MnMg5S6 [C2/m] by TASK -> total magnetic moment per atom 0.42 μB per atom